{"formula": "monoclinic Ba5Hf5Lu2O18", "sg": "Pm", "xc": "DFT-HSE06", "formation energy [eV per atom]": -3.45}
{"formula": "BiCuI4", "sg": "Imma", "xc": "HSE06+D3", "formation energy [eV per atom]": -0.35}
{"formula": "hexagonal BeSiTh", "sg": "P6_3/mmc", "xc": "r2SCAN+rVV10", "formation energy [eV per atom]": -0.69}
{"formula": "tetragonal BiCl6LiTl2", "sg": "P4/mmm", "xc": "DFT-r2SCAN", "remark": "doubtful: it includes the strain energy of another functional's geometry", "formation energy [eV per atom]": -1.31}
{"formula": "Ac2NiPd", "sg": "Amm2", "xc": "DFT-r2SCAN", "formation energy [eV per atom]": -0.49}
{"formula": "chalcopyrite AlGaN2", "xc": "DFT-PBEsol", "formation energy [eV per atom]": -1.06}
{"formula": "Ti2VCN2", "sg": "I4mm", "xc": "PET-OMat-S (machine-learned potential)", "formation energy [eV per atom]": -1.26}
{"formula": "trigonal CdMg2Sb2", "sg": "P3m1", "xc": "DFT-HSE06", "formation energy [eV per atom]": -0.34}
{"formula": "tetragonal Hf3N4V", "sg": "P4/mmm", "xc": "DFT-PBEsol", "formation energy [eV per atom]": -1.72}
{"formula": "A15 V3Ir", "sg": "Pm-3n", "xc": "SevenNet-0 (machine-learned potential)", "formation energy [eV per atom]": -0.47}
{"formula": "LiV2O4", "sg": "P21212", "xc": "r2SCAN+U", "formation energy [eV per atom]": -2.40}
{"formula": "tetragonal Br3NbO", "sg": "P-42_1m", "xc": "r2SCAN+rVV10", "formation energy [eV per atom]": -1.57, "measured": "Br3NbO (phase not stated): formation enthalpy = -1.55 eV/atom (298 K)"}
{"formula": "Te2IBr", "sg": "C2/m", "xc": "HSE06+D3", "formation energy [eV per atom]": -0.14}
{"formula": "Dion–Jacobson LaO7RbTa2", "xc": "r2SCAN+rVV10", "formation energy [eV per atom]": -3.25}
{"formula": "tetragonal CuF6FeLi", "sg": "P4_2nm", "xc": "DFT-PBEsol", "formation energy [eV per atom]": -2.09}
{"formula": "tetragonal GaO6Sr2Ta", "sg": "I4/m", "xc": "r2SCAN+rVV10", "formation energy [eV per atom]": -3.12}
{"formula": "trigonal BaGeO6Te", "sg": "P312", "xc": "DFT-PBE", "formation energy [eV per atom]": -1.77}
{"formula": "monoclinic CoMnO4Zn2", "sg": "Pc", "xc": "r2SCAN+U+rVV10", "formation energy [eV per atom]": -1.62}
{"formula": "rhombohedral CPoTh2", "sg": "R-3m", "xc": "r2SCAN+rVV10", "formation energy [eV per atom]": -0.82}
{"formula": "rhombohedral O6Pb2TiZr", "sg": "R3", "xc": "DFT-r2SCAN", "formation energy [eV per atom]": -2.61}
{"formula": "monoclinic BiNbO4", "sg": "P2_1", "xc": "r2SCAN+D3", "formation energy [eV per atom]": -2.30}
{"formula": "tetragonal NaSiSn", "sg": "P4/nmm", "xc": "PET-MAD-S 1.6 (machine-learned potential)", "formation energy [eV per atom]": 0.12}
{"formula": "tetragonal As4Ta5", "sg": "I4/m", "xc": "DFT-r2SCAN", "formation energy [eV per atom]": -0.60}
{"formula": "rhombohedral Br3Si", "sg": "R-3", "xc": "optB86b-vdW", "formation energy [eV per atom]": -0.71}